Calculated properties

Crystal  Theory  ⟨ε_static⟩  Average polar phonon energy [meV]  Mean energy of the phonon modes ⟨Eph⟩ [meV]  experimental value
chalcopyrite copper aluminium disulphide  r²SCAN  7.9  54  31  static permittivity 7
2H-copper scandium oxide  r²SCAN  12.0  69  43  -